r2SCAN meta-GGA gives Nb3B2 in P4/mbm a unit cell volume of 126.9 Å³, a number of atoms in the cell of 10 and a volume per atom of 12.69 Å³.
r2SCAN+rVV10 predicts that monoclinic C16H12CdO5 in P2/c, No. 13 has a unit cell volume (Z = 2) of 656.9 Å³.
SevenNet-0 (machine-learned potential) predicts that rhombohedral Al2 Ga2 Lu3 O12 Sc1 in R3, No. 146 has a unit cell volume (hexagonal axes, 60 atoms) of 654.5 Å³.
AM05 predicts that cubic As4 Si3 in I-43d, No. 220 has a unit cell volume of 576.5 Å³ and a number of atoms in the cell of 28.
r2SCAN meta-GGA gives Li3TbHg4 in Im-3m a unit cell volume of 341.0 Å³ and a number of atoms in the cell of 16.
HSE06 hybrid DFT gives AlB2-type HfB2 in P6/mmm a unit cell volume of 29.60 Å³ and a number of atoms in the cell of 3.
DFT (PBEsol) predicts that alpha-U has a unit cell volume (4 atoms) of 76.25 Å³ and a volume per atom of 19.06 Å³.
SevenNet-0 (machine-learned potential) predicts that orthorhombic Mn1 V1 Zr1 in Imma, No. 74 has a unit cell volume (Z = 4) of 185.6 Å³.
r2SCAN meta-GGA gives tetragonal Co1 Rh4 in I4/m, No. 87 a unit cell volume of 133.3 Å³ and a number of atoms in the cell of 10.
r2SCAN meta-GGA gives tetragonal Cs2 F4 Mn1 in I4/mmm, No. 139 (remark: not the ground state) a unit cell volume (14 atoms) of 275.9 Å³.
r2SCAN+rVV10 gives tetragonal Be1 O6 P2 in P4_32_12, No. 96 a unit cell volume (Z = 4) of 414.7 Å³ and a volume per atom of 11.52 Å³.
r2SCAN meta-GGA gives Sc5ZrAu4 in P4/mmm a unit cell volume of 202.7 Å³ and a number of atoms in the cell of 10.
DFT (PBEsol) gives orthorhombic Ag1 La1 Pt2 Zn2 in Cccm, No. 66 a unit cell volume (24 atoms) of 433.1 Å³.
r2SCAN+D3(BJ) predicts that orthorhombic B2 N1 Sb1 in Amm2, No. 38 has a unit cell volume of 407.2 Å³ and a number of formula units Z of 6.
PET-MAD-S 1.6 (machine-learned potential) predicts that monoclinic N6 Si1 Zr5 in C2/m, No. 12 has a unit cell volume of 275.0 Å³ and a number of formula units Z of 2.
r2SCAN meta-GGA gives rhombohedral Ca2 Mg3 Pd1 in R-3m, No. 166 a unit cell volume (hexagonal axes, Z = 3) of 442.8 Å³ and a volume per atom of 24.60 Å³.
PET-MAD-S 1.6 (machine-learned potential) predicts that orthorhombic BaTiO3 has a unit cell volume of 130.2 Å³ and a number of formula units Z of 2.
r2SCAN meta-GGA predicts that AgC2N3 in Pnma has a unit cell volume of 349.1 Å³, a number of formula units Z of 4 and a volume per atom of 14.54 Å³.
DFT (PBE) predicts that trigonal Cu1 Se1 in P-3m1, No. 164 has a unit cell volume of 85.88 Å³ and a number of atoms in the cell of 4.
r2SCAN+rVV10 gives monoclinic Br5 Cl1 Cs1 Rb1 in P2_1, No. 4 a unit cell volume of 583.5 Å³ and a number of atoms in the cell of 16.
DFT-LDA gives trigonal H6 Li1 Mn1 Tl2 in P-3m1, No. 164 a unit cell volume of 107.6 Å³ and a number of formula units Z of 1.
HSE06 hybrid DFT predicts that rhombohedral Ru4 Ta3 Zn1 in R-3m, No. 166 has a unit cell volume (hexagonal axes, 24 atoms) of 359.4 Å³ and a volume per atom of 14.97 Å³.
WC gives trigonal Al2 As3 In1 in P3m1, No. 156 a unit cell volume of 147.3 Å³ and a number of formula units Z of 1.
HSE06 hybrid DFT predicts that hexagonal Al3 Nb2 Ru1 in P6_3/mmc, No. 194 has a unit cell volume (12 atoms) of 183.7 Å³.
SevenNet-l3i5 (machine-learned potential) predicts that tetragonal Hf1 O6 Pb1 Sr2 in P4/m, No. 83 has a unit cell volume of 146.2 Å³ and a number of formula units Z of 1.
MEAM (force field) predicts that CoCu in Pm-3m has a unit cell volume of 23.33 Å³, a number of atoms in the cell of 2 and a volume per atom of 11.66 Å³.
DFT (PBE) gives orthorhombic Ca1 Ge1 in Cmcm, No. 63 a unit cell volume (8 atoms) of 202.1 Å³ and a volume per atom of 25.26 Å³.
DFT (PBEsol) predicts that TaVGe in Imma has a unit cell volume of 176.8 Å³, a number of atoms in the cell of 12 and a volume per atom of 14.73 Å³.
DFT (PBE) predicts that monoclinic Ag1 Cd1 I6 In1 in C2, No. 5 has a unit cell volume of 3019 Å³, a number of formula units Z of 4 and a volume per atom of 83.85 Å³.
DFT (PBE) gives monoclinic Cu9 Mn3 P7 Sm2 in Pm, No. 6 a unit cell volume (21 atoms) of 301.6 Å³.
r2SCAN meta-GGA predicts that tetragonal Cs1 O4 Rb2 Tc1 in I-42m, No. 121 has a unit cell volume (16 atoms) of 347.5 Å³ and a volume per atom of 21.72 Å³.
r2SCAN meta-GGA gives tetragonal Al2 Ni1 Ti1 in P4/mmm, No. 123 a unit cell volume (4 atoms) of 55.32 Å³.